Calculated properties

Within r²SCAN+rVV10, a (0001)-oriented Mo$_{3}$Se$_{4}$S$_{2}$ surface (P3m1) (Se termination above Mo, Se, Se, Mo, Se and S, from the bulk band edges) is found to have a surface electron affinity (EA) of 4.8 eV. Within Meep, on r²SCAN, Ba$_{3}$ZnO (Pm$\bar{3}$m) is found to have a polarization extinction ratio (PER) of the wire grid at 193 nm of 2.0 dB and a wire-grid polarizer transmittance at 193 nm of 22 %. Cu$_{3}$TaTe$_{2}$Se$_{2}$ (Cmm2) was studied in r²SCAN + SOC, where its intrinsic electrical conductivity in the a direction divided by the relaxation time at 900 K equals 0.0035 ×10¹⁸ per Ω m s, its ratio of b-axis electrical conductivity to relaxation time at 900 K without doping equals 0.0031 ×10¹⁸ per Ω m s and its relaxation-time-normalized electrical conductivity of the undoped crystal parallel to the c axis at 900 K equals 0.0025 ×10¹⁸ per Ω m s. Within r2SCAN meta-GGA, VRu$_{2}$Zn (P4/mmm) (external pressure of 4 GPa) (remark: without LO-TO splitting) is found to have a top zone-centre optical mode of 279 cm⁻¹. Within r2SCAN meta-GGA, LiU2PuS4 (P2/m) is found to have a plasma frequency ω$_{p}$ of 1.38 eV, a v$_{F}$,rms of 2.07 ×10⁵ m/s, a ρ$_{0λ}$ product of 57.6 ×10⁻¹⁶ Ω m², a min. plasma freq. of 0.61 eV, a plasma frequency along the direction where it is highest of 1.86 eV and a ρλ product along the best axis of 30.7 ×10⁻¹⁶ Ω m². Within rVV10, ordered Cd$_{0.25}$Hg$_{0.75}$O (Pm) ((010)-plane biaxial strain: +2%) is found to have a lowest zone-centre optic mode frequency (negative when imaginary) of 38.96 cm⁻¹. Y3Ni8Pt (R3m) was studied in r2SCAN meta-GGA, where its ρ × λ (worst axis) equals 33.0 ×10⁻¹⁶ Ω m² and its spin polarisation of the current equals 15 %. Within r²SCAN+U+rVV10, LiMn$_{2}$I$_{6}$ (P$\bar{3}$1m) is found to have a density of states at the Fermi level with spin-orbit coupling of 0.71 per eV per atom. Within HSE06 hybrid DFT, non-crystalline SiO$_{2}$-MgO (molar ratio 65:35) (remark: a learned potential made the glass) is found to have a calculated bandgap with tail states of 5.500 eV. the Mo$_{2}$C (111) (ζ-Fe2N structure)/Ru (0001) interface was studied in r²SCAN+rVV10 (remark: this method failed its lab check), where its interfacial cleavage energy equals 4.27 J/m^2, its adhesion work (no more than twice the surface energy of the metal) equals 4.27 J/m^2 and its Young contact angle θ$_{Y}$ equals 72 °. Within r²SCAN+D3(BJ), CSe2 (P42/mnm) (at 1.5 GPa) is found to have a ρ$_{calc}$ of 3.610 g/cc, an average distance from each atom to its closest neighbor of 1.689 Å, a shortest C nearest-neighbour distance of 1.689 Å and a longest C bond length in the first coordination shell of 1.689 Å. K$_{2}$AuSb (Cmcm) was studied in r²SCAN+rVV10, where its Pugh's ratio B/G equals 2.24, its P-wave velocity V$_{P}$ equals 2.58 km/s, its sound velocity v$_{T}$ (shear mode) equals 1.37 km/s, its average elastic wave velocity v$_{m}$ equals 1.53 km/s, its θ$_{Debye}$ equals 142 K and its minimum lattice thermal conductivity equals 0.29 W/m-K. Within r2SCAN meta-GGA, TiIn2Sn (Pmma) is found to have a total magnetic moment per atom of 0.0 μ_B/atom. Within MACE-MPA-0 (machine-learned potential), Cd2Zn2Hg2S3Se3 (P1) (P1 order with 75% unlike pairs) is found to have a transverse wave speed c$_{T}$ in a polycrystalline solid of 1.729 km/s and a θ$_{D}$ from elastic constants of 194.8 K. Zn3Al (C2/m) was studied in r2SCAN meta-GGA, where its compression modulus equals 85 GPa. Within r²SCAN+rVV10, Co (0001)/1L antimonene is found to have an unrelaxed interfacial cleavage energy of 1.458 J/m^2, an interlayer distance of 2.376 Å, a WF of the contact of 5.067 eV and an E$_{vac}$(with sheet) − E$_{vac}$(without sheet) of -0.764 eV. V$_{2}$Pt$_{9}$Ag (P4/mmm) was studied in r2SCAN meta-GGA, where its maximum sphere-projected spin moment equals 1.33 Bohr magnetons. Au (111) (Fm$\bar{3}$m) deposited on Ba$_{4}$Sb$_{2}$O (001) (I4/mmm) was studied in r²SCAN+rVV10 with HSE06 band edges (remark: this method failed a lab check: a barrier's change between two metals on one substrate), where its Schottky barrier height for electrons equals 0.422 eV and its Schottky barrier height for holes equals 0.534 eV. Within EV93, SnZnS$_{2}$ (R3m) is found to have an average high-frequency dielectric constant of 6.549 and a direction-averaged n(0) of 2.559. Within PET-OMat-S (machine-learned potential), Sr$_{2}$CuIn$_{3}$ (Cm) is found to have a lowest zone-centre optic mode frequency (negative when imaginary) of 55.11 cm⁻¹. Within r²SCAN-L, Ga$_{2}$SiSe (Cm) is found to have an energy relative to the I$\bar{4}$2d ordering of 57.37 meV per atom. Sr$_{2}$NiIrGa$_{4}$ (Amm2) was studied in r2SCAN meta-GGA, where its elastic shear modulus equals 33.9 GPa, its Young's modulus equals 86.8 GPa, its Poisson coefficient equals 0.28, its ρ$_{calc}$ equals 7.05 g/cc, its bulk modulus B equals 63.3 GPa and its universal anisotropy index A^U equals 0.85. Within r2SCAN meta-GGA, Ba$_{2}$Cu$_{2}$O$_{3}$ (C2/m) is found to have a largest ω$_{LO}$ among the polar modes of 802 cm⁻¹. Within HSE06 hybrid DFT, Rb$_{2}$PtSe$_{2}$ (Immm) (+3.6% biaxial strain parallel to (100), zero out-of-plane strain) is found to have a calculated bandgap energy of 2.0 eV.